First-principles data

Crystal, Space group, Method, Formation energy [eV per atom], measured
Ba2 Sb3 Zn2, I4/mmm, r²SCAN+rVV10, -0.73, -
gadolinium sesquisulfide, Pnma, r2SCAN, -2.36, -
NiAs-type manganese selenide, P63/mmc, r²SCAN+rVV10, -0.93, MnSe (Fm-3m): formation enthalpy = -172 kJ/mol
Ag5 Ba2 La1 S6, C2/m, PBE, -1.08, -